We ran r2SCAN with HSE06 band edges on Pm_{Ba} in Ba2WO3F4 (space group Cc) (Wyckoff site 4a, x = 0, y = 0.12, z = 0) (remark: further charges may be stable) and found that its number of unpaired non-4f electrons (q = +1) is 0.00 and its number of unpaired non-4f electrons (q = 0) is 1.

We ran r2SCAN with HSE06 band edges on Ca_{Sm} in samarium iodate (space group P21/c) and found that its number of unpaired non-4f electrons (q = +1) is 0.00, its number of unpaired non-4f electrons (q = 0) is 1 and its number of unpaired non-4f electrons (q = -1) is 0.00.

We ran r2SCAN with HSE06 band edges on Nd_{Zn} in ZnSiAsP (space group I212121) and found that its number of unpaired non-4f electrons (q = +1) is 0.00, its number of unpaired non-4f electrons (q = 0) is 1 and its number of unpaired non-4f electrons (q = -1) is 0.00.

We ran r2SCAN with HSE06 band edges on Zr on Nd's site in NdB3O6 (space group C2/c) and found that its number of unpaired non-4f electrons (q = +1) is 0.00, its number of unpaired non-4f electrons (q = 0) is 1, its number of unpaired non-4f electrons (q = -1) is 0.00, its number of unpaired non-4f electrons (q = -2) is 1 and its number of unpaired non-4f electrons (q = -3) is 0.00.

When Tb on Ba's site in Ba3MgNb2O9 (space group P-3m1) (site 1a at 0 0 0) is calculated with r2SCAN with HSE06 band edges (remark: further charges may be stable), the number of unpaired non-4f electrons (q = +1) is 0.00 and the number of unpaired non-4f electrons (q = 0) is 1.

We ran r2SCAN with HSE06 band edges on substitutional Nd on the Pd site in Sr2ZnPdO5 (space group Cmc21) (remark: further charges may be stable) and found that its number of unpaired non-4f electrons (q = 0) is 1 and its number of unpaired non-4f electrons (q = -1) is 0.00.

We ran r2SCAN with HSE06 band edges on Tb_{Ba} in Ba2Si5N8 (space group Pmn21) (Wyckoff site 2a, x = 0, y = 0.14, z = 0.37) (remark: further charges may be stable) and found that its number of unpaired non-4f electrons (q = +1) is 0.00 and its number of unpaired non-4f electrons (q = -1) is 2.

When Er on Te's site in SnTe3O8 (space group Ia-3) is calculated with r2SCAN with HSE06 band edges (remark: further charges may be stable), the number of unpaired non-4f electrons (q = +3) is 0.00, the number of unpaired non-4f electrons (q = 0) is 1 and the number of unpaired non-4f electrons (q = -1) is 0.00.

When Mg on Er's site in Cs2NaErCl6 (space group Fm-3m) is calculated with r2SCAN+rVV10 with HSE06 band edges (remark: further charges may be stable), the number of unpaired non-4f electrons (q = 0) is 1 and the number of unpaired non-4f electrons (q = -1) is 0.00.